- BiAuCl6 [P-1], (1-11) surface, ending in Cl over half a plane of Au and 3 Cl, from the bulk band edges: r²SCAN+rVV10 surface electron affinity χ 6.25 eV
- VS3 [P21/m], (102) surface, ending in half a plane of S over S, V, S, S, half a plane of S and S, from the bulk band edges: HSE06 surface electron affinity χ 4.06 eV
- Rh2O3(II)-type aluminum oxide, (101) surface plane, terminated by O over Al, from the bulk band edges: r2SCAN surface electron affinity χ 1.15 eV; vs measured: Al2O3 (phase not stated): surface electron affinity = 1.35 eV
- Sc₃GaAlN₅ [Imm2], (010) surface plane, 4.4 Å thick film: r2SCAN surface electron affinity χ 2.46 eV
- CsHg₂GaSe₄ [I222], (001) surface plane, 4.6 Å thick film: HISS surface electron affinity χ 2.84 eV
- InBiS, Te substitutional on S in a sheet, substituted fraction x = 1/12: PBEsol+D3(BJ) electron affinity χ 3.46 eV
- bismuth thiophosphate [Ibca], (112) surface plane, terminated by S over S, half a plane of S and 2 S, from the bulk band edges: HSE06 surface electron affinity χ 4.59 eV
- BeZnSi₂As₄ [I4̄], (110) surface plane, terminated by BeSiAs₂ over ZnSiAs₂, from the bulk band edges: r2SCAN surface electron affinity χ 3.95 eV
- Cu2NiSiO5 [C2/m], (11-1) surface, ending in Cu over Cu and O, from the bulk band edges: HSE06 surface electron affinity χ 3.31 eV
- Cd4HgS3Te2 [Cm], (010) surface, 4.3 Å film: SCAN+rVV10 surface electron affinity χ 3.64 eV
- Ni₄TiGeO₈ [F4̄3m], (100) surface plane, terminated by half a plane of Ni₂O₄ over Ti, from the bulk band edges: r²SCAN+U surface electron affinity χ 4.31 eV
- zinc hexafluorostannate [R3̄], (0001) surface plane, terminated by half a plane of Zn over 3 F, from the bulk band edges: r2SCAN surface electron affinity χ 6.02 eV
- Mg₂Te₃O₈ [C2/c], (001) surface plane, terminated by O over Te, from the bulk band edges: r2SCAN surface electron affinity χ 2.32 eV
- lutetium pyrosilicate [P4₃2₁2], (101) surface plane, terminated by O over O, from the bulk band edges: r2SCAN surface electron affinity χ 1.75 eV
- aluminum monoxycarbide [I4̄2d], (110) surface plane, 6.2 Å thick film: LAK surface electron affinity χ 3.64 eV
- Li₂TeI₆, Sb substitutional on Te in a sheet, substituted fraction x = 1/7: WC electron affinity χ 5.97 eV